Calculated properties

formula	symmetry	functional	mean linear thermal expansion coefficient at 300 K [10⁻⁶/K]	mean Grüneisen parameter at 300 K	heat capacity at constant pressure at 300 K [J/(mol K)]	entropy at 298.15 K [J/(mol K)]	measured
PdPt₂Te₆	No. 148	PET-OMAD-S (machine-learned potential)	16.85	2.096	224.82	372.69	-
B2 cesium iodide (CsI)	-	LDA	38.88	2.057	53.14	117.52	linear thermal expansion coefficient = 50 10⁻⁶/K (298 to 323 K), Grüneisen parameter = 1.94, heat capacity = 52.18 J/(mol K) (293 K), standard entropy = 123.05 J/(mol K) (298.15 K)
B2 ScCu	No. 221	PBEsol	13.13	1.580	49.54	74.70	-
Ru₄AlGe₃	No. 229	PET-OMAD-S (machine-learned potential)	12.11	2.695	190.80	243.60	-
geikielite (magnesium titanate) (MgTiO3)	-	PBEsol	8.059	1.389	92.90	75.10	linear thermal expansion coefficient = 9.2 10⁻⁶/K (313 to 673 K, commercial dielectric ceramic grade), heat capacity = 91.88 J/(mol K) (298 K), standard entropy = 74.56 J/(mol K) (298.15 K, low-temperature calorimetry)
ordered TaAs₀.₅P₁.₅	No. 1	PET-OMAD-S (machine-learned potential)	5.885	1.177	66.90	76.23	-
rhodium (Rh)	No. 225	PBEsol	7.692	2.293	24.68	30.68	linear thermal expansion coefficient = 8.3 10⁻⁶/K (fcc, 293 to 373 K), Grüneisen parameter = 2.3 (fcc, 293 K), heat capacity = 25.4 J/(mol K) (293 to 373 K), standard entropy = 7.53 cal/(mol K) (fcc)
Si₇C₅	No. 157	PET-OMAD-S (machine-learned potential)	2.957	0.746	181.2	124.7	-